Computed values

Li2GeWO6 (R3, no. 146); r²SCAN; m_h* (ab plane) 2.7 m_e; hole mass parallel to the c-axis 7.9 m_e
Ta2GeSi3 (Amm2, no. 38); MS-PBEl; electronic DOS in a window of about ±0.2 eV centered on the Fermi energy 0.274 states/eV per atom
Ca2PN3 (Cmce, no. 64); r²SCAN; m_h* along a 0.43 m_e; hole mass parallel to the c-axis 1.1 m_e; hole mass along the b-axis 9.6 m_e
MoO3 (Pna2_1, no. 33), at T = 600 K; r²SCAN; cubic anharmonic force as a percentage of the harmonic force at classical thermal displacements 19; percentage contribution of four-phonon processes to the scattering of heat-carrying phonons 19; percentage of lattice thermal conductivity from wave-like tunnelling 27
Sr2CeThP4 (P2/m, no. 10); HSE; calculated energy band gap 1.0 eV
C12H7N2O7Pr (Cc, no. 9); r2SCAN+rVV10; electron DOS mass m_de 4.4 m_e; electron effective density of states (Nc) at 300 K 2.3e+20 cm^-3; CB1–CB2 separation 0.35 eV; m_h 11 m_e; valence band DOS mass 11 m_e; effective valence band density of states (300 K) 8.8e+20 cm^-3
rock-salt AgBr; B3LYP; calculated energy band gap 2.3 eV [lab value: band gap 2.7 eV (rock-salt)]
Hf2Se3S (Pmn2_1, no. 31), at T = 300 K; r2SCAN+rVV10; median speed of heat-carrying phonons along the highest-κ direction 2.4 km/s; median relaxation time of heat-carrying phonons along the highest-κ direction 22 ps
Cu3Au-type PtCu3, +2.4% equibiaxial strain in (001); HSE; electronic DOS in a window of about ±0.2 eV centered on the Fermi energy 0.281 states/eV per atom; average Fermi velocity 8.493 10⁵ m/s; strain energy per atom 5.189 meV atom⁻¹; ⟨σ_∥⟩ (tension positive) 2.582 GPa
Ni3AuZn2 (P4/mmm, no. 123); r²SCAN; optical dielectric constant (real part, 633 nm) -8.2; Im(ε) at 633 nm 14
Sn2SbSe4 (Fdd2); HSE; electronic DOS in a window of about ±0.4 eV centered on the Fermi energy 0.274 states/eV per atom
amorphous Si56Al26Zr18 oxynitride with 48% N; r²SCAN (remark: a learned potential made the glass); static relative permittivity 10.478
Ti5P3 (P6_3/mcm, no. 193); r²SCAN; average Bader volume per Ti atom 10.9 Å³; average Bader volume per P atom 20.4 Å³
Sn4Sb2P (R-3m, no. 166); r2SCAN+rVV10; principal EFG component V_zz at the Sb site 2.84 ×10²¹ V/m²; Sb-site field-gradient asymmetry parameter 0.00; modulus of the antimony nuclear quadrupole coupling e²Qq/h 37.3 MHz; highest nuclear quadrupole resonance frequency of antimony 11.2 MHz; principal EFG component V_zz at the P site -2.21 ×10²¹ V/m²; P-site field-gradient asymmetry parameter 0.00
Ag2SO3 (P21/c), (001) surface, ending in O over Ag; r²SCAN; surface energy σ 0.4 J/m²
Hf2Zr2C3 (C2/m, no. 12); r²SCAN; electronic DOS at the Fermi energy 0.30 per eV per atom
CeHf3O8 (P-1, no. 2), point defect V_O, atomic position 2i: 0.07, 0.98, 0.62; r2SCAN with HSE06 band edges (remark: further charges may be stable); charge-state transition level (+/2+) referenced to the VBM 2.71 eV; charge-state transition level (+/2+) under the CBM 1.21 eV
Sr2GeO4 (P2_1/c, no. 14), vanadium dopant on a Ge site; r2SCAN with HSE06 band edges; zero-phonon line for hole capture in charge state 0 3.95 eV; Franck–Condon shift for hole capture at charge 0 1.24 eV; mean phonon energy E_ph for capture of a hole by the 0 charge state 77 meV; lower bound on the Huang–Rhys factor S for hole capture in charge state 0 16.2; ΔE_b (classical, nonradiative hole capture, q = 0) 1.48 eV; photoluminescence peak energy for radiative recombination of a valence-band hole with the defect in charge state 0 2.71 eV
F-43m BeTe(100) on Fm-3m NdN(100), fit 2; r2SCAN+rVV10; ideal work of separation 1.56 J/m²; shortest nearest-neighbour distance across the interface 1.55 Å; interface dipole Δ 2.72 eV
Li4Ta3NbO12 (R3, no. 146), point defect V_O, 9b (0.05, 0.34, 0.61); DD-RSH-CAM (remark: further charges may be stable); charge-state transition level (+/2+) referenced to the VBM 4.85 eV; charge-state transition level (+/2+) under the CBM 1.49 eV; charge-state transition level (0/+) referenced to the VBM 5.35 eV
VRu6Ga5 (Immm, no. 71); r²SCAN; ΔE_f -0.4 eV per atom
Sc2Co3Ru (R-3m, no. 166), 99Ru Mössbauer parameters; r²SCAN; isomer shift at Ru nuclei with respect to a metallic Ru absorber 0.23 mm/s; ruthenium nuclear quadrupole coupling e²Qq -0.46 mm/s; principal EFG component V_zz at the Ru site -5.95 ×10²¹ V/m²; Ru-site field-gradient asymmetry parameter 0.00
Nb3Mo7 (C2/m, no. 12); r²SCAN; optical dielectric constant (real part, 633 nm) -1.6; Im(ε) at 633 nm 26
orthorhombic GeSe(001)/rhombohedral Sb2Te3(0001) heterojunction; r2SCAN+rVV10 with HSE06 band edges; valence band offset of GeSe with respect to Sb2Te3 0.00725 eV; conduction band offset of GeSe with respect to Sb2Te3 1.13 eV
Ba3As2O6 (P-1); HSE; calculated direct band gap 4.63 eV; calculated E_g^SOC 4.58 eV
WNiRhIr (I-4m2, no. 119); r²SCAN; volume per atom 14 Å³ per atom
Fe4RhAu (F-43m, no. 216); r²SCAN; shear modulus 83.9 GPa; Young modulus 218 GPa; Poisson's coefficient ν 0.30; density 11 g/cc; bulk modulus 181 GPa; universal anisotropy index (5G_V/G_R + K_V/K_R − 6) 0.54
SrCu3Al2 (Cmcm); r²SCAN; electronic DOS at the Fermi energy 0.41 per eV per atom
Ba3NiO5 (I4/mcm); r²SCAN; largest local moment 1.93 Bohr magnetons; magnetization 0.30 T; Fermi-level spin polarization magnitude 100 %; ferromagnetic stabilization energy relative to the lowest competing magnetic order 7 meV per magnetic atom
CaCeInCl6 (P-31c, no. 163); r2SCAN+U; E above hull 40 meV atom⁻¹; density 2.81 g/cc
BaSb2Te4 (Fdd2, no. 43); r2SCAN+rVV10; number of electrons in occupied 5p states per Ba atom 6.0; occupied Ba 5p band centre relative to the VBM -13.22 eV; number of electrons in occupied 5s states per Sb atom 1.9; occupied Sb 5s band centre relative to the VBM -8.62 eV; number of electrons in occupied 5p states per Sb atom 2.7; number of electrons in occupied 5s states per Te atom 1.9
BaSrPdAu (Amm2, no. 38); r²SCAN; principal EFG component V_zz at the Ba site -1.58 ×10²¹ V/m²; Ba-site field-gradient asymmetry parameter 0.40; modulus of the barium nuclear quadrupole coupling e²Qq/h 9.04 MHz; highest nuclear quadrupole resonance frequency of barium 4.64 MHz; principal EFG component V_zz at the Sr site -2.02 ×10²¹ V/m²; Sr-site field-gradient asymmetry parameter 0.41